DFT-r2SCAN predicts that TiNiGa (P-62m) has a real part of the relative permittivity at 633 nm of 4.5 and an imaginary dielectric function ε2(633 nm) of 31.

DFT-r2SCAN predicts that Ho2OsB6 (Pbam) has a real part of the relative permittivity at 633 nm of 14 and an imaginary dielectric function ε2(633 nm) of 14.

r2SCAN+rVV10 gives Y4BiAs2Se (P2/m) a real part of the relative permittivity at 633 nm of 8.5 and an imaginary dielectric function ε2(633 nm) of 6.8.

DFT-r2SCAN predicts that Hf2PtCu3 (P4mm) has a real part of the relative permittivity at 633 nm of 10 and an imaginary dielectric function ε2(633 nm) of 17.

DFT-r2SCAN gives Ca5Ge4 (C2/m) a real part of the relative permittivity at 633 nm of 14 and an imaginary dielectric function ε2(633 nm) of 13.

DFT-r2SCAN predicts that NbW2MoB4 (Amm2) has a real part of the relative permittivity at 633 nm of -4.5 and an imaginary dielectric function ε2(633 nm) of 17.

DFT-r2SCAN predicts that V6P2N (C2/m) has a real part of the relative permittivity at 633 nm of -1.0 and an imaginary dielectric function ε2(633 nm) of 26.

DFT-r2SCAN predicts that TaNb14Pt (Cmmm) has a real part of the relative permittivity at 633 nm of -9.9 and an imaginary dielectric function ε2(633 nm) of 24.

DFT-r2SCAN gives BaAl3Ge3 (Pm-3n) a real part of the relative permittivity at 633 nm of 18 and an imaginary dielectric function ε2(633 nm) of 11.

DFT-r2SCAN gives lead(IV) oxide (Pnma) a real part of the relative permittivity at 633 nm of 6.7 and an imaginary dielectric function ε2(633 nm) of 3.1.

DFT-r2SCAN predicts that SrPdGaSi2 (I-4m2) has a real part of the relative permittivity at 633 nm of 5.0 and an imaginary dielectric function ε2(633 nm) of 17.

r2SCAN+rVV10 predicts that Sr3Pd2Sb3 (Cmcm) has a real part of the relative permittivity at 633 nm of 5.6 and an imaginary dielectric function ε2(633 nm) of 13.

r2SCAN+rVV10 predicts that CaIn2Bi2 (I4/mmm) has a real part of the relative permittivity at 633 nm of -9.8 and an imaginary dielectric function ε2(633 nm) of 18.

DFT-r2SCAN gives Y4Ni3Pd (Pm) a real part of the relative permittivity at 633 nm of -3.6 and an imaginary dielectric function ε2(633 nm) of 20.

DFT-r2SCAN predicts that ScCu4Zn4 (I4/mmm) has a real part of the relative permittivity at 633 nm of -13 and an imaginary dielectric function ε2(633 nm) of 19.

r2SCAN+rVV10 predicts that Sr2CaLaTe4 (P2/m) has a real part of the relative permittivity at 633 nm of 4.6 and an imaginary dielectric function ε2(633 nm) of 0.55.

r2SCAN+rVV10 gives Zr2SiAsTe2 (P-4m2) a real part of the relative permittivity at 633 nm of 13 and an imaginary dielectric function ε2(633 nm) of 12.

DFT-r2SCAN gives HfTaNiP (P21/m) a real part of the relative permittivity at 633 nm of 5.0 and an imaginary dielectric function ε2(633 nm) of 18.

DFT-r2SCAN gives Ca3RhIn3Sn2 (P-62m) a real part of the relative permittivity at 633 nm of -0.72 and an imaginary dielectric function ε2(633 nm) of 21.

DFT-r2SCAN gives Sc2IrGe2 (P4/mbm) a real part of the relative permittivity at 633 nm of 12 and an imaginary dielectric function ε2(633 nm) of 13.

DFT-r2SCAN gives La6NiGe2 (P-62m) a real part of the relative permittivity at 633 nm of -1.8 and an imaginary dielectric function ε2(633 nm) of 19.

DFT-r2SCAN gives CaZn3 (Pnma) a real part of the relative permittivity at 633 nm of -9.0 and an imaginary dielectric function ε2(633 nm) of 18.

DFT-r2SCAN gives Pd5Te6 (C2/m) a real part of the relative permittivity at 633 nm of -17 and an imaginary dielectric function ε2(633 nm) of 9.7.

DFT-r2SCAN predicts that Ti8Mo2Ir (C2/m) has a real part of the relative permittivity at 633 nm of 1.4 and an imaginary dielectric function ε2(633 nm) of 24.

DFT-r2SCAN predicts that Ca3Pd2Ag7 (R-3m) has a real part of the relative permittivity at 633 nm of -8.4 and an imaginary dielectric function ε2(633 nm) of 6.1.

r2SCAN+rVV10 gives Y3AsTe2 (C2/m) a real part of the relative permittivity at 633 nm of 2.4 and an imaginary dielectric function ε2(633 nm) of 3.2.

DFT-r2SCAN gives Hf3Rh4Zn (P4/mmm) a real part of the relative permittivity at 633 nm of 2.7 and an imaginary dielectric function ε2(633 nm) of 10.

DFT-r2SCAN predicts that Ti2CuSi4 (Cmcm) has a real part of the relative permittivity at 633 nm of 6.9 and an imaginary dielectric function ε2(633 nm) of 24.

DFT-r2SCAN predicts that Ba2Ag5Ge3 (P-4m2) has a real part of the relative permittivity at 633 nm of -2.1 and an imaginary dielectric function ε2(633 nm) of 23.

DFT-r2SCAN predicts that Ir2FeGa (I4/mmm) has a real part of the relative permittivity at 633 nm of 16 and an imaginary dielectric function ε2(633 nm) of 25.

DFT-r2SCAN predicts that La5Pt2As (I4/mcm) has a real part of the relative permittivity at 633 nm of -6.3 and an imaginary dielectric function ε2(633 nm) of 13.

DFT-r2SCAN predicts that LaIrAl3 (I4mm) has a real part of the relative permittivity at 633 nm of -5.0 and an imaginary dielectric function ε2(633 nm) of 16.